Al3 Ni1 Ru2 (P4/mmm) / optPBE-vdW / cell volume: 79.31 Å³ / number of atoms in the cell: 6
metallic silver (Fm-3m) / LDA / cell volume (4 atoms): 64.52 Å³ / volume per atom: 16.13 Å³
O6 Si2 Ti1 (C2) / PET-MAD-S 1.6 (machine-learned potential) / cell volume (Z = 2): 259.9 Å³
Cu2 Hf1 Se4 Tl2 (C2/m) / r²SCAN / cell volume: 422.6 Å³ / number of formula units Z: 2
Au1 Hf1 Zn2 (Fm-3m) / rSCAN / cell volume (Z = 4): 260.0 Å³ / volume per atom: 16.25 Å³
PbTiO3 (Amm2) / MACE-MPA-0 (machine-learned potential) / cell volume: 131.1 Å³ / number of atoms in the cell: 10
Ba1 K1 Li4 Sb3 (P4/mmm) / r²SCAN+rVV10 / cell volume (Z = 1): 227.4 Å³ / volume per atom: 25.27 Å³
Al2 As4 Ga1 Li1 Sn1 (R3m) / r²SCAN / cell volume (hexagonal axes, 27 atoms): 647.5 Å³